{"formula": "crystalline ScZrN2 on amorphous HfO2 with 4.5 O/nm² between them", "xc": "r²SCAN with HSE06 band edges", "remark": "a learned potential made the glass; doubtful", "p-type barrier height [eV]": 3.47}
{"formula": "tetragonal pentatungsten trisilicide (101) on top of orthorhombic bismuth vanadate (010)", "xc": "r²SCAN+rVV10 with HSE06 band edges", "remark": "this method failed a lab check: a barrier's change between two metals on one substrate", "p-type barrier height [eV]": 3.22}
{"formula": "tantalum/amorphous hafnium oxide interface", "xc": "r²SCAN with HSE06 band edges", "remark": "a learned potential made the glass; doubtful", "p-type barrier height [eV]": 4.13}
{"formula": "gallium nitride channel with an amorphous P0.6Ho0.4O2.1 dielectric", "xc": "r²SCAN with hybrid band edges", "remark": "a learned potential made the glass; 4f levels left out", "hole injection barrier [eV]": 1.662}